r2SCAN run on LaPdAs₂ [Cmcm, #63] finished: 5d-projected local density of states at the Fermi level per eV per lanthanum atom = 0.27, 4f-projected local density of states at the Fermi level per eV per lanthanum atom = 0.13, 4d-projected local density of states at the Fermi level per eV per palladium atom = 0.34, 4s-projected local density of states at the Fermi level per eV per arsenic atom = 0.044, 4p-projected local density of states at the Fermi level per eV per arsenic atom = 0.35
r2SCAN run on La₃Pt₄Ge₄ [Immm, #71] finished: 5d-projected local density of states at the Fermi level per eV per lanthanum atom = 0.77, 4f-projected local density of states at the Fermi level per eV per lanthanum atom = 0.088, 5d-projected local density of states at the Fermi level per eV per platinum atom = 0.37, 4s-projected local density of states at the Fermi level per eV per germanium atom = 0.033, 4p-projected local density of states at the Fermi level per eV per germanium atom = 0.46
r2SCAN run on ScCoRhSn [F-43m, #216] finished: 3d-projected local density of states at the Fermi level per eV per scandium atom = 0.32, 3d-projected local density of states at the Fermi level per eV per cobalt atom = 0.21, 4d-projected local density of states at the Fermi level per eV per rhodium atom = 0.24, 5s-projected local density of states at the Fermi level per eV per tin atom = 0.019, 5p-projected local density of states at the Fermi level per eV per tin atom = 0.21
r2SCAN run on MgNb₃Ir₄ [P4/mmm, #123] finished: 4d-projected local density of states at the Fermi level per eV per niobium atom = 1.18, 5d-projected local density of states at the Fermi level per eV per iridium atom = 0.52
r2SCAN run on Sc₃Rh₂Si₄ [Pnma, #62] finished: 3d-projected local density of states at the Fermi level per eV per scandium atom = 0.55, 4d-projected local density of states at the Fermi level per eV per rhodium atom = 0.39, 3p-projected local density of states at the Fermi level per eV per silicon atom = 0.21
r2SCAN run on YScNi₄ [F-43m, #216] finished: 4d-projected local density of states at the Fermi level per eV per yttrium atom = 0.31, 3d-projected local density of states at the Fermi level per eV per scandium atom = 0.47, 3d-projected local density of states at the Fermi level per eV per nickel atom = 0.38
r2SCAN run on SnNbSe₂ [P-6m2, #187] finished: 5s-projected local density of states at the Fermi level per eV per tin atom = 0.083, 5p-projected local density of states at the Fermi level per eV per tin atom = 0.25, 4d-projected local density of states at the Fermi level per eV per niobium atom = 0.69, 4p-projected local density of states at the Fermi level per eV per selenium atom = 0.093
r2SCAN run on Zr₃TiTe₄ [Pmn2₁, #31] finished: 4d-projected local density of states at the Fermi level per eV per zirconium atom = 0.50, 3d-projected local density of states at the Fermi level per eV per titanium atom = 0.56, 5s-projected local density of states at the Fermi level per eV per tellurium atom = 0.005, 5p-projected local density of states at the Fermi level per eV per tellurium atom = 0.046
r2SCAN run on Sc₂NiZn₁₆ [R3m, #160] finished: 3d-projected local density of states at the Fermi level per eV per scandium atom = 1.22, 3d-projected local density of states at the Fermi level per eV per nickel atom = 0.67, 3d-projected local density of states at the Fermi level per eV per zinc atom = 0.008
r2SCAN run on RuIrZnSn [F-43m, #216] finished: 4d-projected local density of states at the Fermi level per eV per ruthenium atom = 0.50, 5d-projected local density of states at the Fermi level per eV per iridium atom = 0.24, 3d-projected local density of states at the Fermi level per eV per zinc atom = 0.014, 5s-projected local density of states at the Fermi level per eV per tin atom = 0.014, 5p-projected local density of states at the Fermi level per eV per tin atom = 0.12
r2SCAN run on LaRuGa [C2/m, #12] finished: 5d-projected local density of states at the Fermi level per eV per lanthanum atom = 0.43, 4f-projected local density of states at the Fermi level per eV per lanthanum atom = 0.086, 4d-projected local density of states at the Fermi level per eV per ruthenium atom = 0.57, 4s-projected local density of states at the Fermi level per eV per gallium atom = 0.057, 4p-projected local density of states at the Fermi level per eV per gallium atom = 0.49
r2SCAN run on Y₃Mg₃Pt₂Au [P-62m, #189] finished: 4d-projected local density of states at the Fermi level per eV per yttrium atom = 1.34, 5d-projected local density of states at the Fermi level per eV per platinum atom = 0.17, 5d-projected local density of states at the Fermi level per eV per gold atom = 0.070